First-principles data

formula & symmetry & system & theory & remark & result \\
\hline
BaIr2Co & R3m & - & vdW-DF-C09 & doubtful: it includes the strain energy of another functional's geometry & enthalpy of formation 0.06 eV/atom \\
HfZrB4 & Pmma & 2 + 2 superlattice & BEEF-vdW & - & volume 10.1 Å^3/atom \\